Q: What does DFT (r2SCAN) give for NbPdTa6 (Cmmm, No. 65)?
A: The Pd NQCC (absolute value) is 40.2 MHz and the maximum palladium nuclear quadrupole resonance (NQR) frequency is 11.5 MHz.

Task: estimate the DFT (r2SCAN) result for NiPt2Zn3Zr3 (P-62m, No. 189).
Answer: Ni NQCC (absolute value) 4.35 MHz, maximum nickel nuclear quadrupole resonance (NQR) frequency 2.18 MHz, electric field gradient Vzz at Zn 0.58 ×10²¹ V/m², EFG asymmetry parameter η at the Zn site 0.76, Zn NQCC (absolute value) 1.70 MHz and maximum zinc nuclear quadrupole resonance (NQR) frequency 0.467 MHz

Q: What does r²SCAN+rVV10 give for K2NaErBr6 (P21/c)?
A: The Na NQCC (absolute value) is 0.422 MHz and the maximum sodium nuclear quadrupole resonance (NQR) frequency is 0.232 MHz.

Q: What does r²SCAN+rVV10 give for Ca2Cl9Cs3In (P-3m1, No. 164)?
A: The In NQCC (absolute value) is 1.22 MHz and the maximum indium nuclear quadrupole resonance (NQR) frequency is 0.203 MHz.

Q: What does r²SCAN+rVV10 give for C9H10ClFO2S (P-1, No. 2)?
A: The Cl NQCC (absolute value) is 68.5 MHz, the maximum chlorine nuclear quadrupole resonance (NQR) frequency is 34.2 MHz, the electric field gradient Vzz at F is 27.3 ×10²¹ V/m² and the EFG asymmetry parameter η at the F site is 0.17.

Q: What does r²SCAN+rVV10 give for KCuZrTe2Se (Cmcm)?
A: The Cu NQCC (absolute value) is 9.94 MHz, the maximum copper nuclear quadrupole resonance (NQR) frequency is 5.46 MHz, the electric field gradient Vzz at Zr is -2.97 ×10²¹ V/m², the EFG asymmetry parameter η at the Zr site is 0.27, the Zr NQCC (absolute value) is 12.6 MHz and the maximum zirconium nuclear quadrupole resonance (NQR) frequency is 3.74 MHz.

Q: What does r²SCAN+rVV10 give for NaTbIn2Cl6 (P21/c)?
A: The In NQCC (absolute value) is 24.9 MHz and the maximum indium nuclear quadrupole resonance (NQR) frequency is 4.15 MHz.

Task: estimate the DFT (r2SCAN) result for CoCuRhTi (Pmmm, No. 47).
Answer: Cu NQCC (absolute value) 13.4 MHz and maximum copper nuclear quadrupole resonance (NQR) frequency 6.86 MHz

Q: What does DFT (r2SCAN) give for Cr2HfS6Tl3 (C2/m, No. 12)?
A: The Hf NQCC (absolute value) is 318 MHz and the maximum hafnium nuclear quadrupole resonance (NQR) frequency is 68.0 MHz.

Q: What does DFT (r2SCAN) give for GaMg5Zn (P4/mmm, No. 123)?
A: The Ga NQCC (absolute value) is 14.2 MHz and the maximum gallium nuclear quadrupole resonance (NQR) frequency is 7.09 MHz.

Task: estimate the r²SCAN+U result for Ba2CuFe2F14 (C2/c).
Answer: Cu NQCC (absolute value) 41.6 MHz, maximum copper nuclear quadrupole resonance (NQR) frequency 20.8 MHz, electric field gradient Vzz at Fe -2.51 ×10²¹ V/m² and EFG asymmetry parameter η at the Fe site 0.37

Task: estimate the DFT (r2SCAN) result for GaMgPd2Zn (P21/m, No. 11).
Answer: Zn NQCC (absolute value) 5.67 MHz, maximum zinc nuclear quadrupole resonance (NQR) frequency 1.69 MHz, electric field gradient Vzz at Ga -3.91 ×10²¹ V/m², EFG asymmetry parameter η at the Ga site 0.22, Ga NQCC (absolute value) 16.2 MHz and maximum gallium nuclear quadrupole resonance (NQR) frequency 8.16 MHz

Task: estimate the DFT (r2SCAN) result for BaPdSc2Se4 (Cmcm, No. 63).
Answer: Sc NQCC (absolute value) 7.19 MHz and maximum scandium nuclear quadrupole resonance (NQR) frequency 1.48 MHz

Task: estimate the DFT (r2SCAN) result for MgTaVO6 (P42nm).
Answer: Ta NQCC (absolute value) 421 MHz, maximum tantalum nuclear quadrupole resonance (NQR) frequency 87.7 MHz, electric field gradient Vzz at V 1.61 ×10²¹ V/m², EFG asymmetry parameter η at the V site 0.32, V NQCC (absolute value) 2.02 MHz and maximum vanadium nuclear quadrupole resonance (NQR) frequency 0.429 MHz

Q: What does DFT (r2SCAN) give for BCu2Ir3Mg3 (P-62m, No. 189)?
A: The Cu NQCC (absolute value) is 23.9 MHz, the maximum copper nuclear quadrupole resonance (NQR) frequency is 12.0 MHz and the EFG asymmetry parameter η at the B site is 0.00.

Q: What does DFT (r2SCAN) give for In3S8TiZr3 (R-3m, No. 166)?
A: The Zr NQCC (absolute value) is 8.77 MHz, the maximum zirconium nuclear quadrupole resonance (NQR) frequency is 2.63 MHz, the electric field gradient Vzz at Ti is -1.12 ×10²¹ V/m², the EFG asymmetry parameter η at the Ti site is 0.00, the Ti NQCC (absolute value) is 6.68 MHz and the maximum titanium nuclear quadrupole resonance (NQR) frequency is 1.43 MHz.

Q: What does DFT (r2SCAN) give for Au4InPdSr (I-4m2, No. 119)?
A: The In NQCC (absolute value) is 227 MHz and the maximum indium nuclear quadrupole resonance (NQR) frequency is 37.9 MHz.

Q: What does DFT (r2SCAN) give for BaF6H2Sr (C2/c, No. 15)?
A: The Sr NQCC (absolute value) is 29.9 MHz, the maximum strontium nuclear quadrupole resonance (NQR) frequency is 4.89 MHz, the electric field gradient Vzz at H is 1.20 ×10²¹ V/m², the EFG asymmetry parameter η at the H site is 0.06, the H NQCC (absolute value) is 0.083 MHz and the maximum hydrogen nuclear quadrupole resonance (NQR) frequency is 0.063 MHz.

Task: estimate the DFT (r2SCAN) result for HfPtGe (Pnma).
Answer: Ge NQCC (absolute value) 25.5 MHz and maximum germanium nuclear quadrupole resonance (NQR) frequency 4.24 MHz

Task: estimate the DFT (r2SCAN) result for Ba5Ga4Mg4 (I4/m, No. 87).
Answer: Ga NQCC (absolute value) 13.9 MHz and maximum gallium nuclear quadrupole resonance (NQR) frequency 7.04 MHz

Task: estimate the r²SCAN+rVV10 result for CdCON2H4Cl2 (P-1, No. 2).
Answer: O NQCC (absolute value) 8.00 MHz and maximum oxygen nuclear quadrupole resonance (NQR) frequency 2.30 MHz

Q: What does DFT (r2SCAN) give for Ca2GaNi3Si4 (P-4m2, No. 115)?
A: The Ga NQCC (absolute value) is 12.7 MHz and the maximum gallium nuclear quadrupole resonance (NQR) frequency is 6.36 MHz.

Task: estimate the DFT (r2SCAN) result for C2O6RbSc (C2/c, No. 15).
Answer: Sc NQCC (absolute value) 8.87 MHz, maximum scandium nuclear quadrupole resonance (NQR) frequency 1.88 MHz, electric field gradient Vzz at C 2.88 ×10²¹ V/m² and EFG asymmetry parameter η at the C site 0.06

Task: estimate the DFT (r2SCAN) result for Al2ScZn (P4/mmm, No. 123).
Answer: Zn NQCC (absolute value) 7.00 MHz, maximum zinc nuclear quadrupole resonance (NQR) frequency 2.10 MHz, electric field gradient Vzz at Al 1.90 ×10²¹ V/m², EFG asymmetry parameter η at the Al site 0.29, Al NQCC (absolute value) 6.72 MHz and maximum aluminum nuclear quadrupole resonance (NQR) frequency 1.98 MHz

Q: What does r²SCAN+rVV10 give for Br8Rb6Sr (R-3, No. 148)?
A: The Sr NQCC (absolute value) is 1.38 MHz and the maximum strontium nuclear quadrupole resonance (NQR) frequency is 0.231 MHz.

Q: What does DFT (r2SCAN) give for ordered Mg0.5Zn0.5Ga2 (Pmmm, No. 47)?
A: The Zn NQCC (absolute value) is 6.60 MHz and the maximum zinc nuclear quadrupole resonance (NQR) frequency is 1.82 MHz.

Q: What does r²SCAN+rVV10 give for C8H5ClIN3 (Pna21)?
A: The Cl NQCC (absolute value) is 69.1 MHz and the maximum chlorine nuclear quadrupole resonance (NQR) frequency is 34.6 MHz.

Task: estimate the DFT (r2SCAN) result for SrRuO4Cl (P-1).
Answer: Ru NQCC (absolute value) 134 MHz, maximum ruthenium nuclear quadrupole resonance (NQR) frequency 39.2 MHz, electric field gradient Vzz at Cl -2.34 ×10²¹ V/m², EFG asymmetry parameter η at the Cl site 0.79, Cl NQCC (absolute value) 4.63 MHz and maximum chlorine nuclear quadrupole resonance (NQR) frequency 2.54 MHz

Task: estimate the DFT (r2SCAN) result for GaHfPd (P63/mmc, No. 194).
Answer: Pd NQCC (absolute value) 161 MHz, maximum palladium nuclear quadrupole resonance (NQR) frequency 48.3 MHz, electric field gradient Vzz at Ga 11.1 ×10²¹ V/m², EFG asymmetry parameter η at the Ga site 0.01, Ga NQCC (absolute value) 45.8 MHz and maximum gallium nuclear quadrupole resonance (NQR) frequency 22.9 MHz

Task: estimate the DFT (r2SCAN) result for B4Ru4Sm (I41/acd, No. 142).
Answer: B NQCC (absolute value) 0.393 MHz and maximum boron nuclear quadrupole resonance (NQR) frequency 0.215 MHz

Q: What does r²SCAN+rVV10 give for CaGeNSr2 (P4/mmm, No. 123)?
A: The Ca NQCC (absolute value) is 11.7 MHz, the maximum calcium nuclear quadrupole resonance (NQR) frequency is 2.50 MHz, the electric field gradient Vzz at Ge is 8.11 ×10²¹ V/m², the EFG asymmetry parameter η at the Ge site is 0.00, the Ge NQCC (absolute value) is 38.4 MHz and the maximum germanium nuclear quadrupole resonance (NQR) frequency is 6.40 MHz.

Task: estimate the DFT (r2SCAN) result for La2Ir3CuSi4 (P-4m2).
Answer: Cu NQCC (absolute value) 15.2 MHz and maximum copper nuclear quadrupole resonance (NQR) frequency 7.59 MHz